Simulation summary

Na2PdZnO4 (P2/m) by PBEsol+DMFT → maximum dynamically screened moment of a d shell in the paramagnetic state 0.035 μ_B, largest equal-time local magnetic moment of any d shell 1.101 μ_B
VNi (P4/mmm), under uniaxial strain of +0.5% in the [001] direction by PBEsol+DMFT → maximum dynamically screened moment of a d shell in the paramagnetic state 0.244 μ_B, largest equal-time local magnetic moment of any d shell 1.909 μ_B, m*/m_band 1.394
FeO2I (C2/m) by PBEsol+DMFT → maximum dynamically screened moment of a d shell in the paramagnetic state 4.804 μ_B, largest equal-time local magnetic moment of any d shell 4.822 μ_B
CoPt4Ni (P4/mmm), uniaxially strained by +2.25% along [100], zero transverse strain by PBEsol+DMFT → maximum dynamically screened moment of a d shell in the paramagnetic state 1.415 μ_B, largest equal-time local magnetic moment of any d shell 1.842 μ_B, m*/m_band 2.199
MoVPt2S8 (P2), on the lattice of MoVPt2Se8 by PBEsol+DMFT → maximum dynamically screened moment of a d shell in the paramagnetic state 0.979 μ_B, largest equal-time local magnetic moment of any d shell 1.991 μ_B, m*/m_band 1.945
CoPt6In (P4/mmm), +1% biaxial strain in the (001) plane by PBEsol+DMFT (remark: not the ground state) → maximum dynamically screened moment of a d shell in the paramagnetic state 1.668 μ_B, largest equal-time local magnetic moment of any d shell 1.914 μ_B
SnNi5 (P-62m) by PBEsol+DMFT → maximum dynamically screened moment of a d shell in the paramagnetic state 0.199 μ_B, largest equal-time local magnetic moment of any d shell 1.012 μ_B, m*/m_band 1.863
Ag4Co3IrTe8 (R-3m), (0001) biaxial strain, ε = -1% by PBEsol+DMFT → maximum dynamically screened moment of a d shell in the paramagnetic state 0.159 μ_B, largest equal-time local magnetic moment of any d shell 1.312 μ_B, m*/m_band 1.166
ZrCo2Al (Pm-3m) by PBEsol+DMFT → maximum dynamically screened moment of a d shell in the paramagnetic state 0.322 μ_B, largest equal-time local magnetic moment of any d shell 1.421 μ_B, m*/m_band 1.517
Mn3Ga (P63/mmc) by PBEsol+DMFT (remark: not the ground state) → maximum dynamically screened moment of a d shell in the paramagnetic state 1.471 μ_B, largest equal-time local magnetic moment of any d shell 2.412 μ_B, m*/m_band 3.360
SrCa2LaNi (P4/mmm), (100) biaxial strain, ε = -0.75% by PBEsol+DMFT → maximum dynamically screened moment of a d shell in the paramagnetic state 0.015 μ_B, largest equal-time local magnetic moment of any d shell 0.923 μ_B, m*/m_band 1.022
Lu3CuO6 (P-1), under uniaxial strain of +1.5% in the [010] direction by PBEsol+DMFT → maximum dynamically screened moment of a d shell in the paramagnetic state 0.000 μ_B, largest equal-time local magnetic moment of any d shell 0.812 μ_B
titanium diboride (I41/amd) by PBEsol+DMFT → maximum dynamically screened moment of a d shell in the paramagnetic state 0.035 μ_B, largest equal-time local magnetic moment of any d shell 1.557 μ_B, m*/m_band 1.075
Mn2Fe2Ni3 (R3m) by PBEsol+DMFT → maximum dynamically screened moment of a d shell in the paramagnetic state 1.701 μ_B, largest equal-time local magnetic moment of any d shell 2.554 μ_B, m*/m_band 2.442
TiRuTe (F-43m) by PBEsol+DMFT → maximum dynamically screened moment of a d shell in the paramagnetic state 0.033 μ_B, largest equal-time local magnetic moment of any d shell 1.555 μ_B
Zr2TiAl (Fm-3m) by PBEsol+DMFT → maximum dynamically screened moment of a d shell in the paramagnetic state 1.094 μ_B, largest equal-time local magnetic moment of any d shell 1.883 μ_B, m*/m_band 1.924
manganese monogermanide (P6/mmm), at the lattice parameters of MnSn by PBEsol+DMFT → maximum dynamically screened moment of a d shell in the paramagnetic state 2.989 μ_B, largest equal-time local magnetic moment of any d shell 3.298 μ_B
Mn2FePtPd2 (P4mm), under uniaxial strain of +1.5% in the [110] direction by PBEsol+DMFT (remark: not the ground state) → maximum dynamically screened moment of a d shell in the paramagnetic state 4.039 μ_B, largest equal-time local magnetic moment of any d shell 4.119 μ_B
Cs2PbPdCl6 (Fm-3m) by PBEsol+DMFT → maximum dynamically screened moment of a d shell in the paramagnetic state 1.448 μ_B, largest equal-time local magnetic moment of any d shell 1.582 μ_B
Fe6MnGe (P4/mmm) by PBEsol+DMFT → maximum dynamically screened moment of a d shell in the paramagnetic state 2.364 μ_B, largest equal-time local magnetic moment of any d shell 2.886 μ_B
TiNbO4 (I-4m2), uniaxially strained by +2% along [001], zero transverse strain by PBEsol+DMFT → maximum dynamically screened moment of a d shell in the paramagnetic state 0.792 μ_B, largest equal-time local magnetic moment of any d shell 1.359 μ_B, m*/m_band 3.650
Co2Ni2GeSi (P4mm), at the lattice parameters of Pd2Ni2GeSi by PBEsol+DMFT → maximum dynamically screened moment of a d shell in the paramagnetic state 0.748 μ_B, largest equal-time local magnetic moment of any d shell 1.535 μ_B, m*/m_band 2.415
Cr2Ir3Pt3 (Fmmm) by PBEsol+DMFT → maximum dynamically screened moment of a d shell in the paramagnetic state 2.264 μ_B, largest equal-time local magnetic moment of any d shell 2.922 μ_B
MnBi2Te4 (P-1) by PBEsol+DMFT (remark: not the ground state) → maximum dynamically screened moment of a d shell in the paramagnetic state 4.786 μ_B, largest equal-time local magnetic moment of any d shell 4.809 μ_B